Calculated properties

r²SCAN gives NiAs-type chromium monoantimonide a real permittivity ε′ at 633 nm of 10 and an Im(ε) at 633 nm of 19.

HSE06, corrected for spin-orbit coupling gives NaCl-type lithium iodide a heat of formation of -1.31 eV per atom. When it is measured, the formation enthalpy is -65.07 kcal/mol (298 K).

r²SCAN predicts that gallium mononitride (P42/mnm) (temperature: 600 K) has a median free path of the heat carriers of 230 nm, a median group velocity of heat-carrying phonons of 3.9 km s⁻¹ and a median lifetime of heat-carrying phonons of 48 ps.

HSE gives MgMnVO3 (P3m1) a calculated smallest valence-to-conduction band separation at the same k-point of 2.66 eV.

r²SCAN predicts that BaLaGaO4 (P212121) (remark: signs depend on the cell's orientation) has a piezoelectric matrix element d14 (strain-charge form) of 0.0 pC/N, a piezoelectric matrix element d25 (strain-charge form) of -1.1 pC/N and a piezoelectric matrix element d36 (strain-charge form) of 2.6 pC/N.

r2SCAN with HSE06 band edges gives the Sn_{Zn} defect in Zn2SnSiAs4 (I-4) (2a position with (x, y, z) = (0, 0, 0)) an emission linewidth at 300 K for hole capture by the +1 charge state of 0.24 eV.

r²SCAN predicts that Ti3Ni2Au3 (P-62m) has a ⟨q_Bader⟩(Ti) of 1.52 e, a ⟨q_Bader⟩(Ni) of -0.83 e and a ⟨q_Bader⟩(Au) of -0.96 e.

r2SCAN+rVV10 gives C20H10ClN5OS (P-1) a magnitude of C_Q(S) of 31.1 MHz, a max. NQR freq. (S) of 16.8 MHz, a V_zz at the Cl nucleus of 34.9 ×10²¹ V/m², an asymmetry parameter of the electric field gradient at Cl of 0.12, a magnitude of C_Q(Cl) of 69.0 MHz and a max. NQR freq. (Cl) of 34.6 MHz.

r²SCAN gives Sr2Ca2Zn3 (R-3m) a N(E_F) of 0.58 per eV per atom.

HSE06 with spin–orbit coupling predicts that holes in CuBSeS (I212121) has a Seebeck coefficient (1e+18 cm⁻³ doping, 600 K) of 642 μV K⁻¹, a Seebeck coefficient (1e+19 cm⁻³ doping, 600 K) of 446 μV K⁻¹, a Seebeck coefficient (1e+20 cm⁻³ doping, 600 K) of 270 μV K⁻¹ and a Seebeck coefficient (1e+21 cm⁻³ doping, 600 K) of 137 μV K⁻¹.

r2SCAN+rVV10 predicts that maslovite (BiPtTe) has a single-crystal elastic constant C11 of 161 GPa, a single-crystal elastic constant C12 of 69.4 GPa and a single-crystal elastic constant C44 of 34.6 GPa.

r2SCAN+rVV10 with HSE06 band edges predicts that the F_{O} defect in TeSe3O (P1) (1a position with (x, y, z) = (0.77, 0.61, 0.89)) (remark: further charges may be stable) has a transition level (+/-) above E_v of 0.94 eV and a transition level (+/-) below E_c of 0.90 eV.